Task: estimate the HSE06 result for Rb2Li14Pb3O14 (space group #71).
Answer: calculated VBM–CBM gap 3.43 eV

Q: What does HSE06 give for Ta2SnO6 (space group C2/c) (-1% uniaxial strain along [010])?
A: The longest Ta–X distance (X = first-shell neighbor) is 2.144 Å and the average transverse strain is 0.343 %.

Task: estimate the r2SCAN result for Han blue (BaCuSi4O10).
Answer: percent expansion of the a axis for 1% volume expansion 0.16 and percent expansion of the c axis for 1% volume expansion 0.68

Q: What does r²SCAN+rVV10 give for amorphous hafnium lanthanum zirconium oxynitride (Hf0.54La0.26Zr0.2O0.916N0.636) (remark: a learned potential made the glass)?
A: The ρ is 7.915 g/cm^3, the E is 124 GPa, the mean cation coordination number is 5.90, the mean bond distance is 2.240 Å and the formation energy per atom (E_form) is -2.85 eV per atom.

Q: What does r2SCAN give for Mn substituting for Ni in VRuNiGa (space group I-4m2) (1 in 8)?
A: The average DOS within approximately ±0.4 eV of the Fermi level is 0.646 states/eV per atom.

Q: What does r2SCAN give for MnPd2Zn (space group Pmmm)?
A: The maximum sphere-projected spin moment is 4.11 μ_B.

Task: estimate the r²SCAN+U result for V2O3 (space group Ibca).
Answer: shear modulus μ 86 GPa and E 228 GPa
In the lab, V2O3 (α-Al2O3 type (trigonal), R-3c) shows a shear modulus of 81.2 GPa (single crystal, 298 K, Hill average, ultrasonic pulse).

Q: What does DD-RSH-CAM with spin-orbit coupling give for MgHg2CdS4 (space group I-42m)?
A: The calculated VBM–CBM gap is 2.17 eV.

Q: What does r2SCAN give for Rb3CaAs2O6 (space group P-3m1)?
A: The site-projected magnetic moment of O is 0.09 μ_B.

Q: What does B3LYP give for Hg3AsS4Br (space group #186) (remark: it relaxed far from the starting structure)?
A: The average volume per atom is 31.1 A^3/atom.

Q: What does PBEsol give for Sc3Sb2Te (space group #12) (C2/m ordering) (remark: doubtful: it relaxed to a cell whose proportions differ from the given one's by over 8%)?
A: The enthalpy of formation is -1.07 eV per atom.

Q: What does HSE06 give for ZrTi4Se8 (space group R-3m)?
A: The maximum absolute local magnetic moment on Ti (atomic-sphere integration) is 0.72 μ_B.

Task: estimate the SG4 result for La replacing Ba in Ba2WInO6 (space group #225) (1 out of 8) (remark: doubtful: the average over energy may be far from the value at the Fermi level itself, and can even change the other way).
Answer: average DOS within approximately ±0.4 eV of the Fermi level 0.579 states/eV per atom

Task: estimate the r2SCAN result for Ca2Pd3PtSb4 (space group #115).
Answer: absorption cross section per unit volume of a small sphere in water from 400 to 700 nm 27 μm²/μm³ and absorption cross section per unit volume of a small sphere in water from 700 to 1350 nm 5.6 μm²/μm³

Q: What does r2SCAN give for NaPdIO6 (space group #163)?
A: The calculated direct gap Eg^dir is 2.15 eV and the calculated SOC-corrected band gap is 2.13 eV.

Task: estimate the PET-OMat-S (machine-learned potential) result for Hf3ZrIr4Sb4 (space group P-42m).
Answer: C44 61.31 GPa, highest Gamma-point phonon wavenumber of the calculated cell 228.0 cm-1, energy of mixing ΔE_mix (reference states: HfIrSb and ZrIrSb, both in space group P-42m) 10.24 meV/atom, νH 0.316, speed of sound (longitudinal, polycrystalline) 4.337 km s⁻¹ and transverse sound velocity vt of the polycrystalline aggregate 2.250 km s⁻¹